TiNb31N32 (Pm-3m) by r2SCAN meta-GGA => cell volume V 684.2 Å³, number of formula units Z 1
CsCl-type RhAl by PET-OMAD-S (machine-learned potential) => cell volume V 26.19 Å³, number of formula units Z 1
post-perovskite MgGeO<sub>3</sub> (Cmcm) by rigid-ion Morse (force field) => volume of the conventional unit cell 187.9 Å³, number of atoms in the cell 20
FePt<sub>2</sub>In (P4/mmm) by optB88-vdW (remark: not the ground state) => unit cell volume 63.97 Å³, number of formula units Z 1
BiF<sub>3</sub> (P6<sub>3</sub>/mmc) by r2SCAN meta-GGA => conventional cell volume 103.1 Å³, number of formula units Z 2, volume per atom 12.89 Å³
caesium silver indium chloride (P4/mmm) by SevenNet-0 (machine-learned potential) => unit cell volume (10 atoms) 316.7 Å³
Ca2BiTaO6 (Fm-3m) by DFT (PBEsol) => cell volume 600.6 Å³, number of formula units Z 4
Zn<sub>2</sub>Fe(CN)<sub>6</sub> (P-31m) by r2SCAN meta-GGA => unit cell volume (Z = 1) 190.3 Å³
Pt<sub>2</sub>IrIn (P4/mmm) by MACE-MPA-0 (machine-learned potential) => volume of the conventional unit cell 65.01 Å³, number of formula units Z 1
Li3Tb5Te8 (R-3m) by r2SCAN+rVV10 => cell volume (hexagonal axes) 1368 Å³, number of formula units Z 3, volume per atom 28.50 Å³
FeIn3 (P42/mnm) by HSEsol (remark: doubtful: a missing or small moment may come from starting with too little spin, or none) => conventional cell volume 318.5 Å³, number of formula units Z 4, volume per atom 19.90 Å³
Y<sub>2</sub>Zr<sub>3</sub>Zn<sub>2</sub> (R3m) by HISS => unit cell volume (hexagonal axes) 485.1 Å³, number of atoms in the cell 21, volume per atom 23.10 Å³
Mn<sub>3</sub>N (Amm2) by r2SCAN meta-GGA => volume of the unit cell 96.08 Å³, number of formula units Z 2, volume per atom 12.01 Å³
W<sub>2</sub>IrCu (I4/mmm) by r2SCAN meta-GGA => cell volume V (Z = 2) 115.0 Å³
Hg<sub>2</sub>TeSe (Cmmm) by r2SCAN+rVV10 => cell volume 535.7 Å³, number of atoms in the cell 16
BaNiGe3 (Fmm2) by MACE-MPA-0 (machine-learned potential) => unit-cell volume 418.4 Å³, number of formula units Z 4, volume per atom 20.92 Å³
tetragonal BiOBr (P4/nmm) by HSE06+D3 => unit cell volume 129.0 Å³, number of atoms in the cell 6, volume per atom 21.51 Å³
CdSi4P4Cl2 (P-3m1) by r2SCAN+rVV10 => unit cell volume 474.1 Å³, number of atoms in the cell 22, volume per atom 21.55 Å³
ZrNiIr (P6<sub>3</sub>/mmc) by r2SCAN meta-GGA => unit cell volume 89.76 Å³, number of atoms in the cell 6, volume per atom 14.96 Å³
Pb<sub>2</sub>FeOsO<sub>6</sub> (R3) by r2SCAN+rVV10 => volume of the conventional unit cell (hexagonal axes) 370.2 Å³, number of atoms in the cell 30, volume per atom 12.34 Å³
Ti<sub>4</sub>AsInN<sub>2</sub> (P-6m2) by r2SCAN meta-GGA => unit cell volume 109.1 Å³, number of atoms in the cell 8, volume per atom 13.63 Å³
Na<sub>4</sub>SiO<sub>4</sub> (I-4) by r2SCAN meta-GGA => unit cell volume 271.8 Å³, number of atoms in the cell 18, volume per atom 15.10 Å³
Zr3Co2Cu (P4/mmm) by MACE-MPA-0 (machine-learned potential) => volume of the conventional unit cell (6 atoms) 100.2 Å³
δ′-NbN (P63/mmc) by DFT (PBE) => cell volume V (4 atoms) 43.64 Å³